First-principles data

## AgMgRhF<sub>6</sub> in No. 163
DFT-r2SCAN results
rms displacement at 298 K (F, c): 0.145 Å
rms displacement at 298 K (F, perpendicular to c): 0.123 Å

## W2SeS3 in Pm
r2SCAN+rVV10 and r2SCAN results
remark: signs depend on the cell's orientation
piezoelectric stress coefficient (e31): -0.02 C/m²
piezoelectric stress coefficient (e32): -0.01 C/m²
piezoelectric stress coefficient (e33): -0.05 C/m²
piezoelectric stress coefficient (e35): 0.00 C/m²

## larnite (Ca<sub>2</sub>SiO<sub>4</sub>)
DFT-r2SCAN results
mean phonon frequency (Ca): 216 cm-1
mean phonon frequency (Si): 596 cm-1
mean phonon frequency (O): 454 cm-1

## FePt<sub>6</sub>Cu in No. 123
DFT-r2SCAN results
elastic constant (C11): 332 GPa
elastic constant (C12): 200 GPa
elastic constant (C13): 207 GPa
elastic constant (C33): 327 GPa
elastic constant (C44): 108 GPa
elastic constant (C66): 98.5 GPa

## TlCu<sub>16</sub>B<sub>15</sub>Se<sub>32</sub> in No. 82, (101) facet
DFT-r2SCAN results
remark: may be polar
surface energy: 0.42 J/m²

## MgTa2Pt9 in P4/mmm
DFT-r2SCAN results
volume: 15.5 Å³ per atom

## α-quartz SiO2 in P3221, C on Si's site next to Sn on Si's site
PBE0 results
remark: the host may rearrange around C_Si–Sn_Si(-1)
binding energy (positive if they attract) (C_Si(0) + Sn_Si(-1) → C_Si–Sn_Si(-1)): 0.95 eV

## Heusler NbRu2Ga in Fm-3m
HISS results
remark: doubtful
calculated smallest direct gap: 1.306 eV

## LiMg<sub>6</sub> in No. 148
r2SCAN with the coupling to phonons results
Sommerfeld coefficient γ in r2SCAN, with any correction for spin-orbit coupling: 7.56 mJ/(mol K²)

## chalcopyrite-type CuPN<sub>2</sub>
a thermal average over PBEsol's bands (fitted to HSE06's, with spin-orbit coupling) results
electrons' conductivity mass on HSE06's bands: 0.394 mₑ
holes' conductivity mass on HSE06's bands: 2.591 mₑ

## Sr2Cu2HfSe5 in C2/m
DFT-r2SCAN results
elastic constant (C11): 80.1 GPa
elastic constant (C12): 35.2 GPa
elastic constant (C13): 41.5 GPa
elastic constant (C22): 123 GPa
elastic constant (C23): 25.8 GPa
elastic constant (C33): 69.1 GPa

## Y<sub>3</sub>Ir<sub>8</sub>Zn in No. 160
DFT-r2SCAN results
unscreened plasma energy of free electrons: 2.75 eV
least unscreened plasma energy over polarisations: 2.67 eV
lowest plasmon: 14.43 eV
plasmonic quality −ε1/ε2 at 633 nm: 0.28
sunlight absorbed by an opaque piece: 34 %
daylight through a 10 nm film: 13 %

## wurtzite AlN in No. 186, substitutional Ca impurity at the Al site complexed with a substitutional S impurity at the N site (Ca<sub>Al</sub>–S<sub>N</sub>)
DFT-HSE06 results
binding energy (positive if they attract) (Fermi level at the valence band's top): -0.13 eV
binding energy (positive if they attract) (Fermi level at mid-gap): 0.41 eV
binding energy (positive if they attract) (Fermi level at the conduction band's bottom): 0.11 eV
binding energy (positive if they attract) (between neutral defects): 4.68 eV

## KAgAu<sub>2</sub>Se<sub>2</sub> in No. 12
PET-OMat-S (machine-learned potential) results
remark: without LO-TO splitting
highest zone-center phonon: 239 cm⁻¹

## Ag<sub>2</sub>SnTeSe<sub>2</sub> in No. 36, Sn vacancy (V<sub>Sn</sub>)
r2SCAN+rVV10 with HSE06 band edges results
unpaired electrons (charge 0): 0.00
unpaired electrons (charge -1): 1

## CuZn(SeO<sub>3</sub>)<sub>2</sub> in No. 14
DFT-HSE06 results
sizes of the largest moments within atomic spheres (Cu): 0.77 μB